Calculated properties

r2SCAN+D3(BJ) gives KSnFI2 (P2_1/m, No. 11) ((001)-plane biaxial strain: -3%) a min. optical phonon freq. at Γ (imag. as negative) of 37.54 1/cm.

SevenNet-0 (machine-learned potential) predicts that Cu2SnTe3 (Imm2, No. 44) has a min. optical phonon freq. at Γ (imag. as negative) of 40.09 1/cm.

HSE gives CaPtGaAl2 (I4mm, No. 107) a min. optical phonon freq. at Γ (imag. as negative) of 101.9 1/cm.

DFT-LDA gives Ca3AlO (Pm-3m, No. 221) (+1% axial strain along [110] at fixed cross-section) a min. optical phonon freq. at Γ (imag. as negative) of 144.6 1/cm.

DFT-LDA gives half-Heusler TiIrAs (P = 8 GPa) a min. optical phonon freq. at Γ (imag. as negative) of 225.4 1/cm.

HSE predicts that BaScNi2Si2 (P4mm, No. 99) has a min. optical phonon freq. at Γ (imag. as negative) of 92.62 1/cm.

Stillinger-Weber (force field) gives Hg4SeTe3 (Pm, No. 6) a min. optical phonon freq. at Γ (imag. as negative) of 38.54 1/cm.

GGA-PBEsol predicts that K2ThAu2Te4 (C2/m, No. 12) has a min. optical phonon freq. at Γ (imag. as negative) of 11.57 1/cm.

MACE-MPA-0 (machine-learned potential) predicts that YbHgSn (P6_3mc, No. 186) has a min. optical phonon freq. at Γ (imag. as negative) of 58.21 1/cm.

HSE gives Ir2Cu2Rh (C2/m, No. 12) a min. optical phonon freq. at Γ (imag. as negative) of 54.08 1/cm.

r²SCAN gives TiAgZn2 (Fm-3m, No. 225) a min. optical phonon freq. at Γ (imag. as negative) of 147.9 1/cm.

EAM (force field) gives Ta4MoPd (P4/mmm, No. 123) a min. optical phonon freq. at Γ (imag. as negative) of 69.26 1/cm.

SevenNet-0 (machine-learned potential) predicts that In3BAl2Sb6 (Pmm2, No. 25) has a min. optical phonon freq. at Γ (imag. as negative) of 28.17 1/cm.

GGA-PBEsol gives Y3Sc2InN6 (P4/mmm, No. 123) a min. optical phonon freq. at Γ (imag. as negative) of -173.9 1/cm.

PET-OMAD-S (machine-learned potential) gives K5AuI4 (C2/m, No. 12) a min. optical phonon freq. at Γ (imag. as negative) of 29.94 1/cm.

HSE predicts that MgLu3Y2 (P4/mmm, No. 123) has a min. optical phonon freq. at Γ (imag. as negative) of 49.29 1/cm.

r²SCAN predicts that Ba2SrCaSe4 (P2/m, No. 10) has a min. optical phonon freq. at Γ (imag. as negative) of 59.90 1/cm, a one-third of the trace of the high-frequency dielectric tensor of 4.879 and an orientationally averaged refractive index in the long-wavelength limit of 2.209.

HSE gives β-tin (I4_1/amd, No. 141) (+1% axial strain along [001] at fixed cross-section) a min. optical phonon freq. at Γ (imag. as negative) of 48.06 1/cm.

r²SCAN predicts that In2CoNiSb2 (R3m, No. 160) has a min. optical phonon freq. at Γ (imag. as negative) of 77.07 1/cm.

SevenNet-l3i5 (machine-learned potential) predicts that BeLiVO4 (I-4) has a min. optical phonon freq. at Γ (imag. as negative) of 200.8 1/cm.

r²SCAN gives Al7As5Sb2 (I-4m2, No. 119) a min. optical phonon freq. at Γ (imag. as negative) of 51.54 1/cm, an average κ_L at 300 K of 39.66 W m⁻¹ K⁻¹, a κ_L (⊥ c, 300 K) of 47.97 W m⁻¹ K⁻¹ and a κ_l,avg (300 K, no isotope scattering) of 40.26 W m⁻¹ K⁻¹.

PET-MAD-S 1.6 (machine-learned potential) predicts that K2CaH3F (Immm, No. 71) (under biaxial strain of +1% in the (001) plane, other dimensions fixed) has a min. optical phonon freq. at Γ (imag. as negative) of 56.73 1/cm.

GGA-PBEsol predicts that Tl2CdZnF6 (P4/mmm) (-1.2% biaxial strain in the (001) plane) (remark: doubtful: two programs disagree under PBEsol) has a min. optical phonon freq. at Γ (imag. as negative) of -54.22 1/cm.

GGA-PBEsol predicts that BaP2B2O7 (R-3m, No. 166) has a min. optical phonon freq. at Γ (imag. as negative) of 59.19 1/cm, a one-third of the trace of the high-frequency dielectric tensor of 3.489, an average κ_L at 300 K of 4.834 W m⁻¹ K⁻¹, a κ_L (⊥ c, 300 K) of 6.556 W m⁻¹ K⁻¹, a lattice contribution to the c-axis thermal conductivity at 300 K of 1.389 W m⁻¹ K⁻¹ and a κ_l,avg (300 K, no isotope scattering) of 4.843 W m⁻¹ K⁻¹.